With r²SCAN with HSE06 band edges, we obtain for the S vacancy in ScCuSrSe2S (Cmcm) (in the growth regime where the defect forms most readily) (remark: further charges may be stable) a formation energy at the VBM for charge state +2 of 1.10 eV, a formation energy at the VBM for charge state +1 of 1.91 eV and a formation energy at the VBM for charge state 0 of 2.36 eV. With LDA, we obtain for ZrK2Ge2O7 (C2/c) a mass density of 4.29 g/cm3 and an E_hull (compound itself excluded from the hull) of -21 meV per atom. Calculations on PdRbCsH4 (I-4m2) with HSE06 yield a calculated minimum direct energy gap of 3.769 eV. With r²SCAN with HSE06 band edges, we obtain for the Si vacancy in ordered ZnSiSb0.5As1.5 (C2) (remark: further charges may be stable) a (2−/3−) thermodynamic transition level above the valence band edge of 1.23 eV and a (2−/3−) thermodynamic transition level below the conduction band edge of 0.15 eV. Calculations on P-3m1 PtS2(0001) on P63/mmc GaS(0001) with r²SCAN+rVV10 with HSE06 band edges yield a VBM of PtS2 relative to GaS of 0.28 eV and a CBM of PtS2 relative to GaS of -0.80 eV. With PBEsol, we obtain for GaZn2La3 (P4/mmm) an atomic volume of 25 Å³/atom. With r²SCAN, we obtain for the MnTi10HfB24 (001) surface (Cmmm) a γ_surf of 3.6 J/m2. Calculations on Bi2PbS4 (R-3m) with LDA yield a hole eff. mass (directional harmonic avg.) of 0.256 m_0. With r²SCAN, we obtain for Rh6La2Sb (C2/m) a calculated E_g of 0.0 eV. With r²SCAN, we obtain for a small electron polaron in CdSiAsP (I2_12_12_1) (remark: no self-trapped carrier was found) an energy gain upon self-trapping of 0.00 eV. Calculations on In vacancy in CuAu-ordered InGaP2 (P-4m2) (in the growth that favours it most) with r²SCAN with HSE06 band edges yield a formation energy at the VBM for charge state +3 of 1.54 eV, a formation energy at the VBM for charge state +2 of 1.97 eV, a formation energy at the VBM for charge state +1 of 2.18 eV, a formation energy at the VBM for charge state 0 of 3.27 eV, a formation energy at the VBM for charge state -1 of 4.09 eV and a formation energy at the VBM for charge state -2 of 4.83 eV. Calculations on AlPt4Sc2Si (Amm2) with r²SCAN yield a density of states at the Fermi level with spin-orbit coupling of 0.27 per eV per atom and an atomisation energy per atom including spin-orbit effects of 5.80 eV per atom.